Calculated properties

Ge2Y2S5 in P-3m1; r2SCAN+rVV10; electron effective mass: 0.34 m_e
Li4SmTb3Se8 in R-3m; r²SCAN; electron effective mass: 0.48 m_e
hexagonal diamond silicon; LDA (remark: doubtful: the gap is so narrow that the bands may be inverted); electron effective mass: 0.27 m_e; vs experimental value: Si (phase not stated): electron mass 0.19 m_e (light electrons (smaller of two masses))
SbNO in Cc; GGA-PBEsol; electron effective mass: 0.47 m_e
SnCdGeO4 in Pmc21; r2SCAN+rVV10; electron effective mass: 1.27 m_e
USc2K3S6 in C2/m; r²SCAN; electron effective mass: 0.71 m_e
Cu4(NH3)(CN2)2 in P63mc; r²SCAN; electron effective mass: 1.30 m_e
Lu2Sr2O5 in P4/mmm; GGA-PBEsol; electron effective mass: 0.36 m_e